Computed values

- CaLaMgSbO6 in Pc: r²SCANh net magnetization 0.00 μB per atom
- hexagonal Sc₃La in P6̄m2, hexagonal: r2SCAN net magnetization 0.00 μB per atom
- monoclinic Re₂RuO₆ in P2₁/c, monoclinic: r2SCAN (remark: the magnetic order is undecided) net magnetization 0.00 μB per atom
- orthorhombic ScGdS₃ in Pnma, orthorhombic: r2SCAN net magnetization 0.00 μB per atom
- NiTiO3 in R-3: r2SCAN net magnetization 0.40 μB per atom
- trigonal Au₃V₂Nb₂ in P3m1, trigonal: PBEsol+SOC (remark: not the ground state) net magnetization 0.18 μB per atom
- orthorhombic Al₃ZnAs₃Se in Pmn2₁, orthorhombic: HSEsol net magnetization 0.00 μB per atom
- Ni3Ga2Ge in P212121: r2SCAN net magnetization 0.00 μB per atom